First-principles data

r²SCAN predicts that an orthorhombic BaIrIn4(101) slab (Pmma) (outermost layer half a layer of In, subsurface Ba) has a surface energy σ of 0.85 J/m2. r²SCAN gives a triclinic Ag5Se3(01-1) slab (P-1) a surface energy σ of 0.24 J/m2. r2SCAN+rVV10 predicts that a monoclinic Ag2Te2S(100) slab (C2/m) (outermost layer Te, subsurface Ag) has a surface energy σ of 0.42 J/m2. PBEsol predicts that a cubic Sr2Ir(110) slab (Fm-3m) (12.6 Å thick film) has a surface energy σ of 0.71 J/m2. r²SCAN predicts that a hexagonal Lu2RuAl3(21-30) slab (P63/mmc) has a surface energy σ of 1.61 J/m2. r²SCAN gives the (110) surface of rutile GeO2 (P42/mnm) a surface energy σ of 1.20 J/m2. r²SCAN predicts that a trigonal KTaO2F(11-22) slab (P3121) has a surface energy σ of 0.73 J/m2. r²SCAN gives a cubic NiHg(211) slab (Pm-3m) (spin-paired calculation) a surface energy σ of 1.10 J/m2. PBEsol gives a rhombohedral Nb2V3Mo2(10-11) slab (R-3m) (7.5 Å thick film) a surface energy σ of 3.08 J/m2. r²SCAN predicts that the (110) surface of FePd8 (I4/mmm) has a surface energy σ of 1.67 J/m2. r2SCAN+D3(BJ)-ATM gives a monoclinic TiAg2Cu3Al4(010) slab (Cm) (4.1 Å thick film) a surface energy σ of 1.35 J/m2. r²SCAN gives a tetragonal Fe4Ni5(211) slab (I4/mmm) a surface energy σ of 2.48 J/m2. r²SCAN gives a rhombohedral Hf3NbC2N2(01-18) slab (R-3m) (outermost layer Hf3NbC2N2, subsurface Hf3NbC2N2) a surface energy σ of 1.72 J/m2. MEAM (force field) predicts that a B20 PtAl(001) slab (P213) (4.9 Å thick film) (remark: doubtful) has a surface energy σ of 1.24 J/m2. r²SCAN gives a monoclinic BaY4Si5O17(100) slab (P21/m) (outermost layer 2 O, subsurface Y2O7) a surface energy σ of 1.22 J/m2. r²SCAN gives the (001) surface of CdSnGeAsP (P1) a surface energy σ of 0.57 J/m2.